r²SCAN run on monoclinic InZn2Cu (No. 11) finished: second-order elastic constant C44 = 6.0 GPa, second-order elastic constant C55 = 2.0 GPa, second-order elastic constant C66 = 35.5 GPa, second-order elastic constant C15 = -1.7 GPa, second-order elastic constant C25 = -1.8 GPa, second-order elastic constant C35 = 0.6 GPa
r²SCAN run on cubic PtCaSi (No. 198), (211) slab finished: surface formation energy = 1.26 J/m2
r²SCAN run on tetragonal BiSnIn14 (No. 123) finished: real part of the dielectric function at 633 nm = -39, imaginary permittivity ε″ at 633 nm = 20
r²SCAN+D3(BJ) run on trigonal Zr2SSeTe2 (No. 156), at 1.5 GPa finished: volume change = -4.455 %
r²SCAN run on orthorhombic AlCuRuSc (No. 47) finished: electric field gradient Vzz at Al = -2.76 ×10²¹ V/m², asymmetry parameter of the electric field gradient at Al = 0.25, magnitude of the Al quadrupole coupling constant = 9.78 MHz, Al NQR frequency ν_NQR (highest line) = 2.90 MHz
r²SCAN run on rhombohedral Zn5Se4S (No. 160) (remark: signs depend on the cell's orientation) finished: r33^ion = 0.26 pm/V, r22^ion = -0.24 pm/V, r51^ion = -0.17 pm/V, r13^ion = -0.16 pm/V
DFT-LDA run on orthorhombic NiPtMo2 (No. 47) finished: bulk modulus B0 = 295 GPa
r²SCAN+U run on Cu2Mn2O7 (Fdd2) finished: mean Bader effective charge QB of Cu = 1.29 e, mean Bader effective charge QB of Mn = 2.02 e, mean Bader effective charge QB of O = -0.95 e
DD-r²SCANH run on triclinic C20H16Br2 (No. 2), at 1.5 GPa finished: calculated bandgap energy = 5.24 eV
r²SCAN+rVV10 run on monoclinic CaLiRbBr4 (No. 11) finished: n(Rb 4p) per atom summed over filled states = 6.0, centre of gravity of the occupied Rb 4p states with respect to the top of the valence band = -9.34 eV, n(Br 4p) per atom summed over filled states = 5.7, centre of gravity of the occupied Br 4p states with respect to the top of the valence band = -1.28 eV
r²SCAN+rVV10 shifted to the HSE06 gap run on Cs3ErSc2Te6 (C2/m) finished: long-wavelength refractive index = 2.57, high-frequency dielectric constant ε∞ = 6.62, RI at 589 nm = 3.00, long-wavelength birefringence = 0.152, birefringence at 589 nm = 0.373, energy at which direct absorption first reaches 1 per micrometre = 2.36 eV
HSE run on Ge0.119Ti0.881O2 (No. 136), random substitutional alloy finished: calculated bandgap energy = 3.43 eV
r²SCAN run on rhombohedral RhLa3O6 (No. 148) finished: mean atoms-in-molecules (AIM) basin volume for La = 18.8 Å3, mean atoms-in-molecules (AIM) basin volume for Rh = 13.1 Å3, mean atoms-in-molecules (AIM) basin volume for O = 14.2 Å3
r²SCAN run on rhombohedral AgPd2CoSc4 (No. 166) finished: total magnetic moment per atom = 0.00 μB per atom
r²SCAN run on tetragonal TaTiSb (No. 139) finished: n(Sb 5p) per atom summed over filled states = 3.7, Sb 5p-band center vs. EF (occupied states) = -4.00 eV
r²SCAN run on WB2 (R-3m), (10-11) surface finished: surface formation energy = 2.91 J/m2
r²SCAN run on tetragonal Ni2MgLa2 (No. 127) finished: maximum phonon energy = 26 meV
r²SCAN+rVV10 and r²SCAN run on TlSn2Br5 (I4/mcm) finished: electron polaron coupling constant α = 4.21, electron-polaron binding energy Eb = 61 meV, αh = 7.60, effective longitudinal optical phonon frequency = 15 meV
HSE06 + SOC run on monoclinic SnHgS (No. 11), conduction electrons finished: maximum S²σ/τ at 300 K = 14 ×10¹⁰ W/(m K² s), maximum S²σ/τ at 600 K = 45 ×10¹⁰ W/(m K² s), maximum S²σ/τ at 900 K = 79 ×10¹⁰ W/(m K² s)
DD-RSH-CAM run on akimotoite (MgSiO3) (R-3), O vacancy finished: (−1/−2) double acceptor level above the valence band = 9.29 eV, (−1/−2) double acceptor level below the conduction band = 0.92 eV
r²SCAN run on monoclinic MoNbTi2 (No. 12) finished: electric field gradient Vzz at Nb = -2.30 ×10²¹ V/m², asymmetry parameter of the electric field gradient at Nb = 0.73, magnitude of the Nb quadrupole coupling constant = 17.8 MHz, Nb NQR frequency ν_NQR (highest line) = 2.83 MHz, electric field gradient Vzz at Mo = 4.04 ×10²¹ V/m², asymmetry parameter of the electric field gradient at Mo = 0.91
r²SCAN+rVV10 run on amorphous Al71P29 oxide (remark: a learned potential made the glass) finished: Cahill-Watson-Pohl minimum thermal conductivity at T = 300 K = 1.3 W m-1 K-1, Cahill-Pohl minimum thermal conductivity at high temperature = 1.6 W m-1 K-1, longitudinal wave velocity = 6.96 km s⁻¹, shear wave speed = 3.96 km s⁻¹
GGA-PBEsol run on monoclinic Cu2ThK2S4 (No. 12), under biaxial strain of +1.5% in the (100) plane (remark: doubtful) finished: ε(0) = 12.1
r²SCAN run on cubic MnCo2Ge (No. 225), (100) slab, terminated by 2 Co over MnGe and, on the other side, terminated by MnGe over 2 Co finished: surface energy γ̄ (mean of top and bottom surfaces) = 2.20 J/m2, average tensile surface stress (τ11 + τ22)/2 = 2.8 N/m
HSE run on YNiSb (F-43m) finished: calculated bandgap energy = 0.45 eV
AMSET without the carriers' screening of phonons (r²SCAN's bands fitted to HSE06's, with spin-orbit coupling) run on orthorhombic HgMgBaSb2 (No. 62), temperature: 600, bands: hse06, carriers: electrons, doping: 19 finished: AMSET-predicted Seebeck coefficient α at 600 K for 10¹⁹ cm⁻³ electron doping = -333 uV/K, AMSET power factor at 600 K and optimal electron doping = 18.7 μW/(cm K²), (S²σ)_max along the best-performing axis (n-type, T = 600 K, AMSET) = 25.5 μW/(cm K²), best-to-worst-axis S²σ ratio at 600 K from AMSET, at the electron concentration that maximizes the best-axis S²σ = 1.8, maximum figure of merit zT under electron doping at 600 K using an assumed lattice thermal conductivity = 0.68
r²SCAN+rVV10 and r²SCAN run on P-AuBr finished: frequency of the strongest IR mode = 181 cm^-1, IR intensity of the most intense mode = 13.2 km/mol, total intensity of the IR-active modes = 37.7 km/mol, frequency of the highest polar LO mode = 239 cm^-1
HSE run on Fe2GaV (Fm-3m), -1.5% biaxial strain in the (001) plane finished: atomic volume = 11.0 Å³/atom
r²SCAN+U+rVV10 run on orthorhombic Cr2O5 (No. 59) finished: me* along a = 2.2 m₀, electron m* (∥ c) = 8.6 m₀
r²SCAN+U run on monoclinic VY3Na4O8 (No. 12) finished: b-axis electron effective mass = 2.6 m₀, electron m* (∥ c) = 5.8 m₀
r²SCAN run on rhombohedral HgSrO2 (No. 166) finished: formation energy per atom = -1.85 eV atom⁻¹
r²SCAN+DMFT at 600 K with a fixed double counting, paramagnetic run on TiMn2GaC2 (P63/mmc), double counting: fixed, bands: r2scan, kelvin: 600 finished: energy gap from paramagnetic DMFT = 0.0 eV, largest screened local moment along one axis from paramagnetic DMFT = 1.00 μ_B, largest DMFT instantaneous local moment m_inst along the spin quantisation axis = 2.13 μ_B